r²SCAN run on Mn2GeBr6 [P-31c] (remark: another spin order may be lower) finished: total magnetic moment = 10.00 μB per formula unit